DFT results

| Compound | Space group | Method | Reflectivity at 450 nm [%] | Reflectivity at 550 nm [%] | Reflectivity at 633 nm [%] | Reflectivity at 650 nm [%] |
|---|---|---|---|---|---|---|
| Y$_{3}$InN | Pm$\bar{3}$m | DFT-r2SCAN | 54 | 51 | 55 | 55 |
| PdAu$_{2}$Sn$_{2}$Sb$_{2}$ | C2/m | DFT-r2SCAN | 71 | 70 | 69 | 69 |
| Ti$_{2}$CAs | P6$_{3}$/mmc | DFT-r2SCAN | 44 | 45 | 47 | 48 |
| SrSn$_{3}$ | R$\bar{3}$m | DFT-r2SCAN | 69 | 68 | 69 | 70 |
| LaSnGe | Cmcm | DFT-r2SCAN | 45 | 48 | 51 | 52 |
| Ti$_{2}$TaS$_{6}$ | P$\bar{3}$1m | r2SCAN+rVV10 | 28 | 42 | 40 | 40 |
| Sc4Ir2PtZn | R-3m | DFT-r2SCAN | 31 | 43 | 52 | 54 |
| TaCrB$_{2}$ | Amm2 | DFT-r2SCAN | 45 | 50 | 50 | 51 |
| BaAg$_{3}$In$_{3}$ | Pmmn | DFT-r2SCAN | 61 | 60 | 63 | 65 |
| MgCu$_{3}$Au$_{4}$ | Pmma | DFT-r2SCAN | 54 | 69 | 77 | 79 |
| CuAu-type NaBi | - | r2SCAN+rVV10 | 74 | 72 | 71 | 70 |
| Y$_{2}$Au$_{2}$In | P4/mbm | DFT-r2SCAN | 47 | 45 | 64 | 66 |
| Ba$_{2}$Pt$_{6}$GaB | R$\bar{3}$m | DFT-r2SCAN | 50 | 52 | 54 | 55 |
| Sc$_{6}$C$_{2}$ON$_{2}$ | C2/m | DFT-r2SCAN | 29 | 34 | 35 | 35 |
| Rh$_{3}$SnBi$_{2}$ | Cmcm | DFT-r2SCAN | 44 | 51 | 58 | 59 |
| TaRu5Ga4 | P4/mmm | DFT-r2SCAN | 48 | 47 | 45 | 44 |